With DFT-PBEsol, we obtain for Rb2NaZnF6 (space group Fm-3m) a unit cell volume (Z = 4) of 599.7 Å³ and a volume per atom of 14.99 Å³.